Simulation summary

## monoclinic YZrIrO<sub>6</sub> [#14]
HSE results
net moment per formula unit: 0.00 μB

## hexagonal Th<sub>2</sub>CAs [#194]
r2SCAN+rVV10 results
total spin moment: 0.00 μB per formula unit

## tetragonal Hf<sub>5</sub>ZnSb<sub>2</sub> [#140]
r²SCAN results
total magnetization: 0.00 μB per formula unit

## monoclinic Ba<sub>6</sub>Si<sub>2</sub>O [#14]
r²SCAN results
total magnetization: 0.00 μB per formula unit

## tetragonal Ti<sub>4</sub>Nb<sub>9</sub> [#87]
r²SCAN results
net moment: 0.00 μB/formula unit

## monoclinic CsNpBr<sub>6</sub> [#15]
r2SCAN+rVV10 results
magnetic moment per formula unit: 2.0 μB

## rhombohedral CsTlAl<sub>2</sub>O<sub>4</sub> [#146]
r²SCAN results
magnetic moment per formula unit: 0.00 μB

## MnPd4Ag [P-1]
r²SCAN results
net magnetic moment per f.u.: 0.00 μB

## VGaF6 [R-3]
MS2 results
total magnetic moment: 2.0 μB per formula unit

## tetragonal CsNiCuP<sub>2</sub> [#119]
r²SCAN results
net magnetic moment: 0.00 μB/formula unit

## orthorhombic Li<sub>4</sub>Ho<sub>3</sub>Sn<sub>4</sub> [#71]
r²SCAN results
remark: 4f moments left out
total spin moment: 0.00 μB per formula unit

## trigonal CoAu<sub>2</sub>AgIn [#156]
DFT-LDA results
remark: another spin order may be lower
total spin moment: 1.36 μB/formula unit